| compound | space group | system | theory | remark | result | lab value |
|---|---|---|---|---|---|---|
| Ca1 Ge1 Ir1 Zn1 | R3m | - | r²SCAN | - | average volume of calcium atoms by Bader partitioning 14.5 Å3; average volume of iridium atoms by Bader partitioning 27.4 Å3; average volume of zinc atoms by Bader partitioning 18.9 Å3; average volume of germanium atoms by Bader partitioning 20.0 Å3 | - |
| Br6 Cs2 Na1 Np1 | Fm3̄m | - | r²SCAN+rVV10 | - | magnetisation μ0M 0.13 T | - |
| Cu1 P1 Pd1 | P4/nmm | - | HSE06 | doubtful: it includes the strain energy of another functional's geometry | formation enthalpy -0.22 eV atom⁻¹ | - |
| Ag8 Al4 Ga1 | Amm2 | - | r²SCAN | - | elastic stiffness C44 27.8 GPa; elastic stiffness C55 35.1 GPa; elastic stiffness C66 39.3 GPa | - |
| zinc-blende silver iodide (111)B covered by trigonal calcium magnesium nitride (0001) | - | - | r²SCAN+rVV10 with HSE06 band edges | - | hole barrier from the film into the substrate 1.39 eV; electron barrier from the substrate into the film 2.42 eV | - |
| SrCaSb | I4/mmm | at 2 GPa | GGA-PBEsol | - | minimum optical phonon frequency ω_min at the Γ point (imaginary modes negative) 65.21 cm-1 | - |
| a-Ge₀.₂₉Sn₀.₂₇In₀.₂₃Zn₀.₂₁O₁.₆₇₅ | - | - | r²SCAN+rVV10 | a learned potential made the glass | mass per unit volume 5.87 g/cm3 | - |
| Li2BaMg2Ge2 | R-3m | - | HSE06 + SOC | - | 300 K intrinsic carrier concentration 2.9e+19 cm^-3; 600 K intrinsic carrier concentration 5.9e+19 cm^-3; 900 K intrinsic carrier concentration 1e+20 cm^-3 | - |
| Al2 Ga1 In2 N5 | I4̄m2 | - | GGA-PBEsol | without LO-TO splitting | highest Γ-point phonon frequency 712 cm-1 | - |
| La3 Se6 Y1 | P2₁/c | Se-site vacancy (VSe), Wyckoff 4e, x = 0.26, y = 0.68, z = 0.08 | r²SCAN+rVV10 with HSE06 band edges | - | number of unpaired electrons (q = +2) 0.00; number of unpaired electrons (q = +1) 1; number of unpaired electrons (q = -1) 1 | - |
| Ga1 Li1 Se2 | Ibam | - | HSE06+D3 | - | theoretical min. direct gap 3.376 eV; directionally averaged hole effective mass (harmonic mean) 0.483 m₀ | Ga1 Li1 Se2 (Pna21): band gap 3.34 eV (single crystal, 298 K) |
| Hf2 N4 Nb1 V1 | P1̄ | P1̄-type order, 80% pairs of dissimilar atoms | r²SCAN | - | volume 10.9 Å³/atom | - |
| NiCoAl | Cmcm | - | GGA-PBEsol | - | minimum optical phonon frequency ω_min at the Γ point (imaginary modes negative) 74.73 cm-1 | - |
| TaNbO4 | C2/m | - | r²SCAN | - | first-order pressure coefficient of the electronic gap -6.2 meV/GPa; theoretical bandgap volume deformation potential αV 1.16 eV; theoretical derivative of the smallest direct gap with respect to ln V 0.62 eV; hydrostatic bulk modulus 186 GPa | - |
| Fe3 La1 O6 | Ia3̄ | - | a learned potential, on a structure that the potential relaxed and DFT didn't | - | MLIP-relaxed volume (no DFT relaxation) 12.60 Å³/atom; energy of formation ΔEf from a machine-learned interatomic potential at the geometry optimized with that potential rather than DFT -2.131 eV atom⁻¹; machine-learned force field energy above the hull of competing phases (MLFF-optimised geometry, not optimised by DFT) 183 meV atom⁻¹ | - |
| Ir1 Pt1 W2 | Pmm2 | - | PET-OMat-S (machine-learned potential) | - | isotropic shear modulus μ (Hill approximation) 160.1 GPa; VRH Young's modulus 407.2 GPa; Poisson's ratio νH in the Hill approximation 0.271; speed of sound (longitudinal, polycrystalline) 5.000 km s⁻¹; transverse sound velocity vt of the polycrystalline aggregate 2.800 km s⁻¹; θD^el 373.4 K | - |
| Ag1 Pd1 Y1 | Cmcm | ISPIN = 1 | r²SCAN | - | formation enthalpy -0.62 eV atom⁻¹ | - |
| Ga4 Ni1 Pd3 | R3 | - | HSEsol | - | near-Fermi-level density of states (DOS, window half-width ≈ 0.4 eV) 0.250 states/eV per atom | - |
| K2U2VSe6 | C2/m | - | r²SCAN+rVV10 shifted to the HSE06 gap | - | index of refraction for b-polarized light (589 nm) 0.88; refractive index for 589 nm light polarised parallel to the a-axis 3.23; refractive index n for 589 nm light polarised normal to (001) 2.21 | - |
| In1 Sb9 Sr11 | Iba2 | - | r²SCAN+rVV10 shifted to the HSE06 gap | - | theoretical onset energy in excess of the band gap Eg 0.16 eV; direct absorption edge (α = 10 μm⁻¹) 1.75 eV; direct optical absorption coefficient α at λ = 589 nm 23 per μm; theoretical maximum power conversion efficiency of a 0.5 μm thick solar cell from direct absorption 27.4 % | - |
| Cr3Si | Pm-3n | - | r²SCAN | - | number of 3d electrons per chromium atom in filled states 5.3; DOS-weighted average of E − EF over occupied Cr 3d states -2.48 eV; number of 3p electrons per silicon atom in filled states 3.0; DOS-weighted average of E − EF over occupied Si 3p states -4.46 eV | - |
| S6 Sn2 Zr1 | P3̄1c | - | r²SCAN50 | - | theoretical E_gap 4.14 eV | - |
| SnRuTe | P21/c | (100) surface, ending in Sn over Ru, from the bulk band edges | r²SCAN | - | valence band maximum below the vacuum level 4.43 eV | - |
| H6 Na2 O6 Sn1 | R3̄ | - | r²SCAN+rVV10 | - | effective mass of electrons in the (001) plane 0.44 m₀; electron effective mass me* along the c direction 0.49 m₀ | - |